Calculated properties

When FeSi [C2/m] is calculated with r²SCAN, the volume per atom is 11.0 Å3/atom.

When ordered Mg0.5Hg0.5Cl2 [C2/m] is calculated with r2SCAN+rVV10, the energy above hull (E_hull) is 31 meV/atom, the E_coh per atom is 2.81 eV atom⁻¹, the mass density is 4.25 g cm⁻³ and the heat of formation with spin-orbit effects included is -1.500 eV atom⁻¹.

We ran r2SCAN with HSE06 band edges on the Cu vacancy (VCu) in Cu2SiSe3 [Cc] (4a (0, 0.09, 0), allowed μi giving the lowest defect ΔHf) and found that its formation energy with the Fermi level at midgap is -0.01 eV.

We ran r²SCAN on Pd3Tl2Se2 [R-3m] and found that its ρλ along the worst axis is 25.0 ×10⁻¹⁶ Ω m².

We ran HSE06 on amorphous Ge31Si20S40.2Se8.8 (remark: a learned potential made the glass) and found that its computed Eg excluding tail states is 2.206 eV.

When La2FeAlO6 [R-3] (ion: H, by: interstitial, directions: 3) is calculated with r2SCAN+U (on a learned potential's structures, which DFT didn't relax again where its forces were small, with any size correction from that potential's own relaxations), the 3D migration barrier of interstitial H is 0.25 eV.

We ran r²SCAN on SrZrSiO5 [C2/c] and found that its c-axis hole effective mass is 0.51 m_0 and its hole effective mass along a* is 23 m_0.

When GeBrF [Pnma] is calculated with HSE06, the computed Eg (direct) is 4.09 eV.

We ran r2SCAN+rVV10 on C13H15Cl2NO3Ru [P-1] and found that its energy above hull (E_hull) is 167 meV/atom, its E_coh per atom is 4.83 eV atom⁻¹ and its mass density is 1.87 g cm⁻³.

We ran r2SCAN+rVV10 on a self-trapped hole (STH) in Cu2HgSiTe3S [Cm] (remark: no self-trapped carrier was found) and found that its self-trapping energy EST is 0.00 eV.

We ran LDA on ordered Mg0.75Zn0.25S0.25Te0.75 [R3m] and found that its computed E_gap is 1.42 eV.

When neutral interstitial Li (Li(i)) in Zn2Ti3O8 [C2/m] (26-atom supercell) is calculated with HSE06 (remark: doubtful: the moment doesn't fit the electron count, so bands are partly filled on this k-mesh), the computed max. energy gap near EF is 3.369 eV, the computed electronic gap between occupied and empty levels is 0.000 eV, the total spin magnetic moment of the cell is 0.500 Bohr magnetons and the largest atomic spin magnetic moment is 0.174 Bohr magnetons.